Simulation summary

alpha-copper indium selenide, hole transport | r2SCAN + SOC (remark: The undoped crystal's own electrons and holes change the coefficient by 10 μV/K or more up to 10¹⁹ per cm³ at 300 K, up to 10²⁰ at 600 K and up to 10²⁰ at 900 K, and the second set's often at heavier doping and lower temperature too. Those values, of which some even have their sign reversed, hang on the gap, and on giving electrons and holes the same relaxation time. r2SCAN can close a real gap) | Seebeck coefficient at 900 K (doping 1e+18 per cm³): -54 μV/K | Seebeck coefficient at 900 K (doping 1e+19 per cm³): -15 μV/K | Seebeck coefficient at 900 K (doping 1e+20 per cm³): 233 μV/K | Seebeck coefficient at 900 K (doping 1e+21 per cm³): 158 μV/K